Formula; Symmetry; System; Functional; Remark; Result
Hf4Co2IrCu; R-3m, #166; -; r²SCAN + SOC; -; magnetic polarization J (spin only) 0.18 T
Ca2TiTaN4; P2/m, #10; -; r²SCAN; -; "plasma frequency 4.26 eV; rms Fermi velocity ⟨v_F²⟩^(1/2) 5.97 ×10⁵ m/s; λ × ρ0 16.5 ×10⁻¹⁶ Ω m²; lowest free-carrier plasma energy 3.93 eV; largest principal plasma frequency 4.50 eV; resistivity–mean free path product along the best axis 15.3 ×10⁻¹⁶ Ω m²"
MoSeS/BiOBr bilayer; -; -; r²SCAN+rVV10 with HSE06 band edges; -; Ec(top layer) - Ec(bottom layer) 0.484 eV
EuBi3O4Cl4; Pmm2, #25; -; r²SCAN+rVV10; -; "electron DOS effective mass 4.3 m_0; effective density of states at the conduction band edge at 300 K 2.3e+20 cm⁻³; splitting between the lowest CB and the next like-spin CB 2.91 eV; spin splitting between the conduction band edges 2.99 eV; hole effective mass mh* 1.7 m_0; hole DOS mass mdh 3.1 m_0"
Ti2Co12P7; P-6, #174; -; r²SCAN; -; "ρλ figure of merit along the worst transport axis 97.1 ×10⁻¹⁶ Ω m²; spin polarization of the current 36 %"
m-hafnium oxide; -; lutetium substituting for hafnium complexed with nitrogen substituting for oxygen; HSE06; the host may rearrange around Lu_Hf–N_O(+4); net spin moment at charge +4 0 μB
Ta2MnCo3; R-3m, #166; -; r²SCAN; -; "bare Drude plasma energy 2.84 eV; minimum unscreened plasma energy over polarizations 2.56 eV; lowest plasmon energy 18.89 eV; Q_LSP (−ε′/ε″) at 633 nm 0.15; solar absorptance of an opaque sample 37 %; T_lum (film thickness 10 nm) 16 %"
MoMnC; Fdd2, #43; -; PBEsol; -; heat of formation -0.06 eV per atom
Cr2NiRh9; P4/mmm, #123; -; r²SCAN; -; "shortest Ni–Rh bond length 2.65 Å; first-neighbor distance r(Rh–Rh) 2.65 Å; shortest Cr–Rh bond length 2.66 Å"
La3AgAl3Si2; P-62m, #189; -; r²SCAN; -; "imaginary dielectric function ε2 (interband only) at 3 eV 17; imaginary dielectric function ε2 (interband only) at 5 eV 7.2"
corundum-type Mg4Ta2O9; P-3c1, #165; tantalum antisite on the magnesium site, Wyckoff position 4d (1/3, 2/3, 0.31); r²SCAN with HSE06 band edges; -; "zero-phonon line for hole capture in charge state +2 4.10 eV; reorganisation energy λ for hole capture by a centre of charge +2 1.24 eV; ⟨ħω⟩ (h⁺ capture, initial q = +2) 68 meV; lower limit of the Huang-Rhys parameter for hole capture at q = +2 18.1; classical energy barrier for hole capture by multiphonon emission at charge +2 1.65 eV; Eem (radiative h⁺ capture, initial charge +2) 2.86 eV"
ordered Ba0.5Ca0.5AgZn; P-3m1, #164; -; r²SCAN; -; N(EF) 0.60 per eV per atom